CoBe3 [I4/mmm]; DFT (r2SCAN); magnetic moment: 1.0 μB per formula unit
DyAl2Ge2 [P-3m1]; DFT (r2SCAN) (remark: 4f moments left out); magnetic moment: 0.00 μB per formula unit